First-principles data

Calculations on Ca2In3PaTe6 (C2/m) with r2SCAN+rVV10 yield a cell volume V of 811.9 Å³ and a number of atoms in the cell of 24.
Calculations on monoclinic WMo₂Se₆ (Cm, No. 8) with r2SCAN+D3(BJ) yield a unit cell volume of 369.0 Å³ and a number of atoms in the cell of 18.